Computed values

Crystal	Space group	Method	Result
PdB4	R-3m	MACE-MPA-0 (machine-learned potential)	unit cell volume (hexagonal axes, 15 atoms) 125.6 Å³
In$_{2}$TeSe	R3m	LDA	unit cell volume (hexagonal axes) 369.6 Å³; number of atoms in the cell 12; volume per atom 30.80 Å³
titanium niobium tungsten carbide (TiNb$_{3}$WC$_{5}$)	R3m	PBE	unit cell volume (hexagonal axes, Z = 3) 325.0 Å³
Mg4Hf4Cu3AgIn4	P-43m	PET-OMAD-S (machine-learned potential)	unit cell volume 299.6 Å³; number of atoms in the cell 16